| formula | space group | system | theory | remark | result |
|---|---|---|---|---|---|
| Pt2BaSi2 | Fddd | - | DFT-r2SCAN | - | ε2^inter(3 eV) 5.3; ε2^inter(5 eV) 6.1 |
| V2MgAg2BaO8 | P-3 | substitutional Si impurity at the vanadium site (Si_V) | r2SCAN with HSE06 band edges | further charges may be stable | zero-phonon transition energy for electron capture by the q = 0 defect 3.35 eV; relaxation energy for electron capture in charge state 0 0.85 eV; mean phonon energy ħω for electron capture at q = 0 48 meV; classical barrier for electron capture by multiphonon emission at a center of charge 0 1.82 eV; peak photon energy emitted if electron capture by the 0 charge state is radiative 2.49 eV; emission bandwidth at 300 K for electron capture by a center of charge 0 0.56 eV |
| ZrCuF6 | I4/mmm | - | r2SCAN+U | - | size of the Zr NMR quadrupolar coupling CQ 23.4 MHz; highest nuclear quadrupole resonance frequency of zirconium 7.03 MHz |
| CrCa5N5 | Pbcm | - | DFT-HSE06 | - | maximum absolute local magnetic moment on Cr (atomic-sphere integration) 0.81 Bohr magnetons |
| trigonal AlPO4(0001) covered by cubic LaRu2(111) | - | - | r2SCAN+rVV10 | - | minimum distance across the interface d_min 2.33 Å; interfacial dipole shift -1.45 eV |
| Zn3NF3 | Pm-3m | - | DFT-r2SCAN | - | ΔHf -1.66 eV per atom |
| Ti3Pb2O8 | C2/m | - | r2SCAN + spin-orbit coupling | - | 900 K thermoelectric power (TEP) without doping 620 uV/K |
| Mn(H2PO4)2·2H2O | P2_1/c | - | r2SCAN+U+rVV10 | - | density-of-states mass md* for holes 17 m0; effective valence band density of states (300 K) 1.8e+21 cm^-3; spacing between the uppermost valence band and the next one of like spin 0.01 eV |
| VNi | P4/mmm | - | PET-OMat-S (machine-learned potential) | - | lowest optical phonon frequency at Γ (imaginary shown as negative) 202.2 cm⁻¹ |
| Co3In7 | Im-3m | - | DFT-r2SCAN | - | atomic volume 19.9 Å^3/atom |
| CoRhTa4 | P4/mcc | - | MS-PBEl | - | electronic DOS in a window of about ±0.4 eV centered on the Fermi energy 0.840 states/eV per atom |
| melt-quenched amorphous SiO2-La2O3-TiO2 (molar ratio 65.9:17.6:16.5) | - | - | r2SCAN+rVV10 | a learned potential made the glass; this method failed its lab check; its conductivities tend to be low | Allen–Feldman (AF) thermal conductivity at T = 300 K 0.692 W/(m K); coefficient of thermal diffusivity at 300 K 0.342 mm²/s |
| Bi2Sn2Mg | Cmc2_1 | - | DFT-PBEsol | - | atomic volume 28.4 Å^3/atom |
| Cu2SiTe2Se | Cmc2_1 | - | DFT-r2SCAN | - | shortest Si–Se distance 2.38 Å; shortest Cu–Se distance 2.42 Å; shortest Si–Te distance 2.49 Å |
| VTiC | Cmmm | - | AM05 | doubtful: it includes the strain energy of another functional's geometry | ΔHf -0.59 eV per atom |
| Na2KPSe4 | P-42_1c | - | r2SCAN+rVV10 | - | energy above the ground-state hull 0.0 meV per atom; cohesive energy of the solid 3.15 eV per atom; D_calc 3.50 g/cc |
| CaSiF6 | Fm-3m | - | DFT-r2SCAN | - | theoretical direct band gap 8.33 eV |
| Ho3ScO6 | R-3 | - | G0W0 from r2SCAN, before the exciton | 4f levels left out | theoretical fundamental gap from G0W0 without electron–hole interaction 6.71 eV |
| MoIr5 | Cmmm | - | DFT-r2SCAN | - | K0 361 GPa |
| PdRb2F2Cl2 | Pmm2 | neutral Cl vacancy defect (VCl), 28-atom supercell | DFT-r2SCAN | - | theoretical largest gap near EF 1.650 eV; theoretical occupied-unoccupied gap 1.185 eV |
| 1L-PtTeS/1L-MoxW1−xS2 (x = 0.75) | - | - | HSE06 with r2SCAN's spin-orbit shift | - | theoretical energy gap of the bottom layer 2.064 eV; theoretical energy gap of the top layer 1.230 eV |
| CaSn2F6 | P-1 | holes | HSE06 + spin-orbit coupling | - | peak thermoelectric power factor per relaxation time at 300 K 11 ×10¹⁰ W/(m K² s); peak thermoelectric power factor per relaxation time at 600 K 17 ×10¹⁰ W/(m K² s); peak thermoelectric power factor per relaxation time at 900 K 19 ×10¹⁰ W/(m K² s) |
| Pt4La2Ge3As | P-4m2 | - | DFT-r2SCAN | - | CIE L* 75; redness (a*) -1; b* (CIELAB color) 8; C* (CIELAB color) 8 |
| RbInSe2O8 | R-3 | - | DFT-r2SCAN | - | average partial charge on rubidium by Bader partitioning 0.91 e; average partial charge on indium by Bader partitioning 2.12 e; average partial charge on selenium by Bader partitioning 2.99 e; average partial charge on oxygen by Bader partitioning -1.13 e |